Computed values

We ran r²SCAN on half-Heusler TiIrSb [F-43m] and found that its density is 10.40 g/cm³, its ΔE vs. competing phases is -230 meV atom⁻¹ and its cohesive energy per atom is 5.72 eV atom⁻¹.